Simulation summary

ScSF (P4/nmm) was studied in HSE06, where its energy of formation equals -2.92 eV/atom.
RhHg$_{2}$F$_{8}$ (P$\bar{1}$) was studied in r²SCAN, where its electron density of states mass equals 9.8 m_e, its effective density of conduction states at 300 K equals 7.7e+20 per cm³, its distance to the next conduction band of its spin equals 1.28 eV, its distance to the conduction bottom of the other spin equals 1.35 eV, its hole mass equals 47 m_e and its hole density of states mass equals 20 m_e.
Within r²SCAN, Ru$_{2}$Y$_{2}$CP$_{2}$ (C2/m) is found to have a mean interband ε2 from 800 to 2500 nm of 23.
Ce2N2Se (P63/mmc) was studied in r²SCAN, where its electron density of states mass equals 3.9 m_e, its effective density of conduction states at 300 K equals 1.9e+20 per cm³, its distance to the next conduction band equals 0.00 eV, its hole mass equals 1.4 m_e, its hole density of states mass equals 3.9 m_e and its effective density of valence states at 300 K equals 1.9e+20 per cm³.
Cu$_{3}$Ti (Pmmn) (-3% [010] uniaxial strain) was studied in PET-OMAD-S (machine-learned potential), where its lowest optical phonon at the zone centre (negative if imaginary) equals 114.0 cm⁻¹.
Within r²SCAN+U, NiFrO$_{2}$ (C2/m) is found to have an energy above hull of 0.0 meV/atom, a density of 5.67 g/cm³ and a formation energy with spin-orbit coupling of -1.192 eV/atom.
Within r²SCAN, VFe2Ir5 (Fmm2) is found to have an energy of formation of -0.27 eV/atom.
Ir2CoGa (P4/mmm) was studied in r²SCAN, where its interband ε2 (3 eV) equals 20 and its interband ε2 (5 eV) equals 8.7.
Within r²SCAN, SnInNb$_{4}$C$_{2}$ (P$\bar{6}$m2) is found to have a volume of 15.8 Å³/atom.
Within r²SCAN, RbSc3In3(NO2)F20 (P1) is found to have a density of 3.56 g/cm³ and a cohesive energy of 4.70 eV/atom.
Y4In (C2/m) was studied in r²SCAN, where its mean Bader basin volume (Y) equals 26.3 Å³ and its mean Bader basin volume (In) equals 44.8 Å³.
LaP$_{2}$ (Cc) was studied in r²SCAN, where its electron Frohlich coupling equals 0.520, its electron polaron binding equals 15 meV, its electron polaron mass equals 0.68 m_e, its hole Frohlich coupling equals 0.555, its hole polaron binding equals 16 meV and its hole polaron mass equals 0.80 m_e.